r²SCAN run on Ni10HfSc (Pmmm) finished: intraband plasma frequency = 4.07 eV, root-mean-square Fermi velocity = 3.41 ×10⁵ m/s, figure of merit ρ0λ = 11.4 ×10⁻¹⁶ Ω m², smallest principal plasma frequency = 3.77 eV, max. plasma freq. = 4.43 eV, electrical resistivity times electron mean free path (ρ·λ) for transport along the best axis = 9.60 ×10⁻¹⁶ Ω m²
r²SCAN run on Ga5Ag2Ca (Immm) finished: intraband plasma frequency = 5.18 eV, root-mean-square Fermi velocity = 8.96 ×10⁵ m/s, figure of merit ρ0λ = 17.1 ×10⁻¹⁶ Ω m², smallest principal plasma frequency = 4.73 eV, max. plasma freq. = 5.86 eV, electrical resistivity times electron mean free path (ρ·λ) for transport along the best axis = 13.7 ×10⁻¹⁶ Ω m²
r²SCAN run on Ca3YCo8P8 (P4/mmm) finished: intraband plasma frequency = 3.80 eV, root-mean-square Fermi velocity = 4.37 ×10⁵ m/s, figure of merit ρ0λ = 15.7 ×10⁻¹⁶ Ω m², smallest principal plasma frequency = 3.66 eV, max. plasma freq. = 3.87 eV, electrical resistivity times electron mean free path (ρ·λ) for transport along the best axis = 15.0 ×10⁻¹⁶ Ω m²
r²SCAN run on Hf3ZrN2 (C2/m) finished: intraband plasma frequency = 3.36 eV, root-mean-square Fermi velocity = 3.05 ×10⁵ m/s, figure of merit ρ0λ = 14.7 ×10⁻¹⁶ Ω m², smallest principal plasma frequency = 2.84 eV, max. plasma freq. = 3.62 eV, electrical resistivity times electron mean free path (ρ·λ) for transport along the best axis = 13.0 ×10⁻¹⁶ Ω m²